Calculated properties

Q: What does r2SCAN give for perovskite strontium metagermanate?
A: The electronic permittivity by r2SCAN is 4.28.

Task: estimate the r2SCAN result for Ti$_2$InSb$_3$ [#115].
Answer: elastic constant (C11) 151 GPa, elastic constant (C12) 60.3 GPa, elastic constant (C13) 47.6 GPa, elastic constant (C33) 170 GPa, elastic constant (C44) 38.1 GPa and elastic constant (C66) 88.2 GPa

Task: estimate the r2SCAN result for V$_2$Ni$_3$Ga [#65].
Answer: permittivity at 633 nm (ε1) 7.3 and permittivity at 633 nm (ε2) 26

Q: What does r2SCAN+U give for MgNiAu$_2$O$_6$ [#15]?
A: The spin polarisation at Fermi level is 100 %.

Task: estimate the r2SCAN+rVV10 result for ZnPtS$_2$ [#10].
Answer: volume 19 Å³ per atom

Q: What does HSE06 give for beta-zinc metaphosphate?
A: The calculated least direct gap is 6.95 eV and the calculated band gap with spin-orbit coupling is 6.95 eV.

Task: estimate the r2SCAN+rVV10 result for AmTc$_2$O$_8$ [#164].
Answer: reflectance (450 nm) 16 %, reflectance (550 nm) 18 %, reflectance (633 nm) 13 % and reflectance (650 nm) 11 %

Task: estimate the r2SCAN+DMFT at 600 K result for Mo$_4$N$_3$ [#44].
Answer: magnetic ions' share of the states at the poorer edge of the gap by DMFT, taken as 0 if there is no gap or a wide band sets it 0.00 %